Calculated properties

1. Zn<sub>2</sub>Sn<sub>2</sub>Sb<sub>3</sub>P (C2, monoclinic): HSE06 complexity factor of the holes in HSE06 1.1, hole mass in HSE06, in the lightest direction 0.10 mₑ, hole mass in HSE06, in the heaviest direction 0.72 mₑ, least vertical distance from the holes' band to the next, near its edge, in HSE06 0.08 eV, assured complexity factor of the holes in HSE06 1.1, assured density-of-states mass of the holes in HSE06 0.22 mₑ